Calculated properties

orthorhombic F1 O2 Pt1 (space group C222₁)
functional: TM
remark: doubtful: it includes the strain energy of another functional's geometry
enthalpy of formation: -0.32 eV/atom

CeOs4B4 (space group P42/n), at 300 K
functional: r²SCAN
cubic anharmonic force as a percentage of the harmonic force at classical thermal displacements: 13
% of heat-carrying phonon scattering from 4ph processes: 3
percentage of lattice thermal conductivity from wave-like tunnelling: 1

C18H12N4O4 (space group P-1)
functional: r2SCAN+rVV10
Bader partial charge averaged over C sites: 0.53 e
Bader partial charge averaged over H sites: 0.07 e
Bader partial charge averaged over O sites: -1.20 e
Bader partial charge averaged over N sites: -1.39 e

monoclinic Pa1 Rb3 Te6 V2 (space group C2/m)
functional: r2SCAN+rVV10
minimum V–Te interatomic distance: 2.88 Å
minimum Pa–Te interatomic distance: 3.02 Å
minimum Rb–Te interatomic distance: 3.53 Å